Q: What does r²SCANh give for CuBe2AlSe4 [I-4]?
A: The energy above competing phases is 17 meV/atom.